Gd2ONF (P2/m, #10) was studied in r2SCAN, where its total spin moment equals 0.00 μB per formula unit.

NbMo2Ga (P42/mmc, #131) was studied in r2SCAN, where its total spin moment equals 0.00 μB per formula unit.

Within r2SCAN, HfTiAl (P63/mmc, #194) is found to have a total spin moment of 0.00 μB per formula unit.

Within PBEsol, Na2Ni3O7 (P-1, #2) is found to have a total spin moment of 0.00 μB per formula unit.

Nb2Mo2O11 (P21/c) was studied in r2SCAN, where its total spin moment equals 0.00 μB per formula unit.

Within r2SCAN, Be2SnSiAs4 (P21, #4) is found to have a total spin moment of 0.00 μB per formula unit.

Hf2VN3 (I4/mmm, #139) was studied in PBE (remark: another spin order may be lower), where its total spin moment equals 1.41 μB per formula unit.

Within r2SCAN+rVV10, Na2Ag3Br8 (C2/m) is found to have a total spin moment of 1.02 μB per formula unit.

Ba3ZrNb5O12 (P4/nmm) was studied in r2SCAN, where its total spin moment equals 0.00 μB per formula unit.

YbPd3 (Pm-3m) was studied in r2SCAN (remark: the magnetic order is undecided), where its total spin moment equals 0.6 μB per formula unit.

Within PBE, LiErSn (P63mc) (remark: 4f moments left out) is found to have a total spin moment of 0.00 μB per formula unit.

Hf2Ga2N (Pmmn) was studied in r2SCAN, where its total spin moment equals 0.00 μB per formula unit.

ScVNO (P4/mmm, #123) was studied in r2SCAN, where its total spin moment equals 0.00 μB per formula unit.

Within PBE+D3, CaFe4Sb12 skutterudite is found to have a total spin moment of 1.98 μB per formula unit.

Within WC, B2 VFe is found to have a total spin moment of 0.71 μB per formula unit.

Ta2Si4O13 (P321, #150) was studied in r2SCAN, where its total spin moment equals 0.00 μB per formula unit.